Q: What does LDA give for AgCuAl2 (space group I-4m2)?
A: The volume of the unit cell is 114.6 Å³ and the number of formula units Z is 2.

Q: What does r2SCAN+rVV10 give for BaCd2P2 (space group P-3m1, #164)?
A: The unit cell volume is 126.7 Å³ and the number of atoms in the cell is 5.